Formula	Symmetry	System	Theory	Remark	Result
Rb<sub>2</sub>CaHgBr<sub>6</sub>	P2<sub>1</sub>/c	-	r²SCAN+rVV10	-	energy of formation -1.66 eV per atom
amorphous Si2N2O	-	P on O's site, mean over sites	HSE	this method failed its lab check in oxides; a learned potential made the glass	effective correlation energy U (charge 0) 0.41 eV
CaZnGe<sub>2</sub>	R-3m	-	r²SCAN+D3(BJ)+SOC	-	volume 20.5 Å³ per atom
TaWMo<sub>2</sub>	Imm2	-	r²SCAN	-	unscreened plasma energy of free electrons 6.93 eV; least unscreened plasma energy over polarisations 6.59 eV; lowest plasmon 10.72 eV; plasmonic quality −ε1/ε2 at 633 nm 0.02; sunlight absorbed by an opaque piece 36 %; daylight through a 10 nm film 18 %